## MoPt3 (R-3m)
r2SCAN results
elastic constant C13: 166.5 GPa
elastic constant C33: 448.0 GPa
elastic constant C44: 69.68 GPa
Poisson's ratio (Hill average): 0.361
longitudinal speed of sound in a polycrystal: 4.534 km/s
transverse speed of sound in a polycrystal: 2.117 km/s

## MnCo2AuN (P4/mmm)
PBEsol results
elastic constant C13: 126.8 GPa
elastic constant C33: 324.1 GPa
elastic constant C44: 72.03 GPa
largest spin moment on one atom: 2.831 μB
Poisson's ratio (Hill average): 0.311
longitudinal speed of sound in a polycrystal: 5.429 km/s

## La2PtAu (R-3m)
HSE06 results
elastic constant C13: 53.95 GPa
elastic constant C33: 83.35 GPa
elastic constant C44: 26.99 GPa
Poisson's ratio (Hill average): 0.348
longitudinal speed of sound in a polycrystal: 3.088 km/s
transverse speed of sound in a polycrystal: 1.490 km/s

## BaCdTe2 (I-4m2)
PBEsol results
elastic constant C13: 26.14 GPa
elastic constant C33: 69.74 GPa
elastic constant C44: 12.47 GPa
Poisson's ratio (Hill average): 0.315
longitudinal speed of sound in a polycrystal: 3.139 km/s
transverse speed of sound in a polycrystal: 1.632 km/s

## InGa2P2As (I-4m2)
BEEF-vdW results
elastic constant C13: 45.04 GPa
elastic constant C33: 101.5 GPa
elastic constant C44: 49.13 GPa
Poisson's ratio (Hill average): 0.244
Vickers hardness (empirical estimate): 5.896 GPa
longitudinal speed of sound in a polycrystal: 5.042 km/s

## LiIrSe2 (P-3m1)
PBEsol results
elastic constant C13: 36.99 GPa
elastic constant C33: 67.82 GPa
elastic constant C44: 33.46 GPa
Poisson's ratio (Hill average): 0.248
longitudinal speed of sound in a polycrystal: 3.816 km/s
transverse speed of sound in a polycrystal: 2.209 km/s

## NbRu3Co2 (P-6m2)
PBEsol results
elastic constant C13: 173.1 GPa
elastic constant C33: 485.0 GPa
elastic constant C44: 75.31 GPa
largest spin moment on one atom: 1.032 μB
Poisson's ratio (Hill average): 0.362
longitudinal speed of sound in a polycrystal: 5.893 km/s

## TiZr2Ga2 (P4/mbm)
PBEsol results
elastic constant C13: 90.79 GPa
elastic constant C33: 172.9 GPa
elastic constant C44: 106.6 GPa
highest zone-centre vibration of the computed cell: 271.1 cm⁻¹
largest spin moment on one atom: 0.637 μB
Poisson's ratio (Hill average): 0.240

## Zr2InAl (P4/mmm)
HISS results
elastic constant C13: 65.88 GPa
elastic constant C33: 176.4 GPa
elastic constant C44: 90.38 GPa
Poisson's ratio (Hill average): 0.251
longitudinal speed of sound in a polycrystal: 5.406 km/s
transverse speed of sound in a polycrystal: 3.116 km/s

## CaCoAgSi2 (I-4m2), at the lattice parameters of CaCoCuSi2
r2SCAN results
elastic constant C13: 121.1 GPa
elastic constant C33: 270.9 GPa
elastic constant C44: 84.33 GPa
largest spin moment on one atom: 1.296 μB
Poisson's ratio (Hill average): 0.287
longitudinal speed of sound in a polycrystal: 6.684 km/s

## VGeSi (I4mm)
LDA results
elastic constant C13: 92.38 GPa
elastic constant C33: 357.6 GPa
elastic constant C44: 182.9 GPa
Poisson's ratio (Hill average): 0.198
longitudinal speed of sound in a polycrystal: 7.369 km/s
transverse speed of sound in a polycrystal: 4.522 km/s

## YRu2Hg3 (P6/mmm), at the lattice parameters of YRu2Zn3
HSE06 results
elastic constant C13: 238.4 GPa
elastic constant C33: 557.6 GPa
elastic constant C44: 113.7 GPa
largest spin moment on one atom: 0.921 μB
Poisson's ratio (Hill average): 0.379
longitudinal speed of sound in a polycrystal: 5.324 km/s

## HgZn5S3Se3 (P3m1)
PBEsol results
elastic constant C13: 43.26 GPa
elastic constant C33: 124.0 GPa
elastic constant C44: 23.81 GPa
Poisson's ratio (Hill average): 0.323
longitudinal speed of sound in a polycrystal: 4.358 km/s
transverse speed of sound in a polycrystal: 2.230 km/s

## Zn5SeTe4 (R3m)
PBEsol results
elastic constant C13: 30.50 GPa
elastic constant C33: 97.10 GPa
elastic constant C44: 21.65 GPa
Poisson's ratio (Hill average): 0.296
longitudinal speed of sound in a polycrystal: 3.877 km/s
transverse speed of sound in a polycrystal: 2.085 km/s

## AuAlS2 (P63/mmc)
PBEsol results
elastic constant C13: 55.58 GPa
elastic constant C33: 352.0 GPa
elastic constant C44: 12.38 GPa
Poisson's ratio (Hill average): 0.338

## Ti2Fe3P2 (R3m)
PBEsol results
elastic constant C13: 155.8 GPa
elastic constant C33: 376.4 GPa
elastic constant C44: 116.9 GPa
Poisson's ratio (Hill average): 0.282
longitudinal speed of sound in a polycrystal: 7.725 km/s
transverse speed of sound in a polycrystal: 4.259 km/s

## Sc2InSbO6 (R3)
r2SCAN results
elastic constant C13: 86.07 GPa
elastic constant C33: 166.9 GPa
elastic constant C44: 62.15 GPa
Poisson's ratio (Hill average): 0.310
longitudinal speed of sound in a polycrystal: 6.302 km/s
transverse speed of sound in a polycrystal: 3.307 km/s

## RbCsSc2Te4 (P-6m2)
PBEsol results
elastic constant C13: 20.39 GPa
elastic constant C33: 61.89 GPa
elastic constant C44: 21.14 GPa
Poisson's ratio (Hill average): 0.257
longitudinal speed of sound in a polycrystal: 3.359 km/s
transverse speed of sound in a polycrystal: 1.922 km/s

## Ba2AuN (R3m)
PBEsol results
elastic constant C13: 29.67 GPa
elastic constant C33: 83.29 GPa
elastic constant C44: 22.62 GPa
Poisson's ratio (Hill average): 0.324
longitudinal speed of sound in a polycrystal: 2.928 km/s
transverse speed of sound in a polycrystal: 1.495 km/s

## Sr2CaO3 (P-3m1)
PBEsol results
elastic constant C13: 59.67 GPa
elastic constant C33: 183.0 GPa
elastic constant C44: 68.71 GPa
Poisson's ratio (Hill average): 0.236
longitudinal speed of sound in a polycrystal: 6.327 km/s
transverse speed of sound in a polycrystal: 3.720 km/s

## RhCo3 (R-3m)
PBEsol results
elastic constant C13: 119.9 GPa
elastic constant C33: 443.4 GPa
elastic constant C44: 97.70 GPa
largest spin moment on one atom: 1.793 μB
Poisson's ratio (Hill average): 0.285

## TiRuPtAl (P4mm)
PBEsol results
elastic constant C13: 145.4 GPa
elastic constant C33: 398.6 GPa
elastic constant C44: 92.60 GPa
Poisson's ratio (Hill average): 0.325
longitudinal speed of sound in a polycrystal: 5.547 km/s
transverse speed of sound in a polycrystal: 2.825 km/s

## SnSc4S7 (P-3m1)
LDA results
elastic constant C13: 21.20 GPa
elastic constant C33: 64.81 GPa
elastic constant C44: 14.55 GPa
Poisson's ratio (Hill average): 0.272

## In3AlP2Sb2 (P3m1)
HISS results
elastic constant C13: 33.49 GPa
elastic constant C33: 134.9 GPa
elastic constant C44: 25.98 GPa
Poisson's ratio (Hill average): 0.280
Vickers hardness (empirical estimate): 4.820 GPa
longitudinal speed of sound in a polycrystal: 4.578 km/s